First-principles data

DFT (PBEsol) predicts that YNiAs in P63/mmc has a density of states within about 0.2 eV of the Fermi level of 0.438 states/eV per atom.
r2SCAN meta-GGA gives the (100) surface plane of tetragonal BaMg2Ag4 in I4/mmm (terminated by 2 Ag, with BaMg2 beneath) a surface energy of 0.85 J/m².
r2SCAN+rVV10 gives Cr(110)/ZrO2(111) (baddeleyite structure) a spacing of 1.52 Å.
HSE06 hybrid DFT predicts that a vanadium vacancy (Vac_V) in monoclinic LaV3O9 in P21/m (site multiplicity 2, Wyckoff letter e, coordinates 0.74 0.25 0.35) has a transition level above valence band (+1/0) of 1.49 eV, a transition level below conduction band (+1/0) of 2.71 eV, a transition level above valence band (0/-1) of 2.03 eV, a transition level below conduction band (0/-1) of 2.17 eV, a transition level above valence band (-1/-2) of 2.65 eV and a transition level below conduction band (-1/-2) of 1.55 eV.
r2SCAN meta-GGA predicts that tetragonal La5Pd2Ge in I4/mcm has a plasma frequency of 2.10 eV, a rms Fermi velocity of 2.44 ×10⁵ m/s, a resistivity times mean free path of 29.3 ×10⁻¹⁶ Ω m², a lowest plasma frequency of 1.48 eV, a highest plasma frequency of 2.35 eV and a resistivity times mean free path along best axis of 24.1 ×10⁻¹⁶ Ω m².
r2SCAN+rVV10 predicts that Al2PuCl8 in C2/c has a mean Bader basin volume (Al) of 4.5 Å³, a mean Bader basin volume (Pu) of 23.9 Å³ and a mean Bader basin volume (Cl) of 33.2 Å³.
r2SCAN meta-GGA gives Ba2Pd2Al in C2/c an absorption of a small sphere in water (400 to 700 nm) of 27 μm²/μm³ and an absorption of a small sphere in water (700 to 1350 nm) of 6.3 μm²/μm³.
r2SCAN with HSE06 band edges gives antisite sodium on the calcium sublattice (NaCa) in devitrite (Na2Ca3Si6O16) (Wyckoff position 2i (0.47, 0.62, 0.62), at the chemical potential limit that most favours the defect) (remark: further charges may be stable) a formation energy with Fermi level at valence band top (charge 0) of 1.26 eV and a formation energy with Fermi level at valence band top (charge -1) of 3.07 eV.
r2SCAN meta-GGA gives a neutral O vacancy in Hf3ZrO8 in I-42m (site 8i at 0.25 0.25 0.1, O-rich) (remark: Another defect let the crystal relax to a form that is 22 meV per atom lower, so the crystal is unstable at 0 K, and these numbers are for the undistorted form) a unrelaxed formation energy of 6.58 eV and a change of net moment of 0.0 μB.
r2SCAN shifted to the HSE06 gap + spin-orbit coupling gives orthorhombic BaSrBiNbO6 in P222 a refractive index at 589 nm (along a) of 2.39, a refractive index at 589 nm (along b) of 2.34 and a refractive index at 589 nm (along c) of 2.38.
r2SCAN meta-GGA predicts that tetragonal Ca2YPd2 in P4/mbm has a nearest neighbours (Pd–Pd) of 2.79 Å, a nearest neighbours (Y–Pd) of 2.93 Å and a nearest neighbours (Ca–Pd) of 3.10 Å.
AFQMC on cohesion (against r2SCAN) gives Sc2TeSe2 in Immm a correction by AFQMC to the cohesive energy of -0.06 eV per atom.
r2SCAN+rVV10 gives orthorhombic NbNi2TeSe in Pnma a mean Bader basin volume (Ni) of 12.3 Å³, a mean Bader basin volume (Nb) of 13.4 Å³, a mean Bader basin volume (Te) of 28.4 Å³ and a mean Bader basin volume (Se) of 26.1 Å³.
r2SCAN+rVV10 predicts that amorphous Ta74Mg19Al7 oxide (remark: a learned potential made the glass) has a harmonic heat capacity (500 K) of 0.393 J/(g K) and a harmonic heat capacity (600 K) of 0.408 J/(g K).
r2SCAN+rVV10 predicts that orthorhombic CsAg2I3 in Pnma has a mean on site force constant (Cs) of 20 N/m, a mean on site force constant (Ag) of 41 N/m and a mean on site force constant (I) of 50 N/m.
PET-MAD-S 1.6 (machine-learned potential) gives Ba3SnO4 in I4/mmm a volume of 20.1 Å³ per atom.